Calculated properties

| Compound | Symmetry | Case | Functional | Mean atomic volume [Å^3/atom] |
|---|---|---|---|---|
| Ga2PSb | P3m1 | P3m1 order with 25% unlike pairs | GGA-PBEsol | 24 |
| Hg9Sc2Ge4F24 | P-1 | - | r2SCAN+D4 | 16 |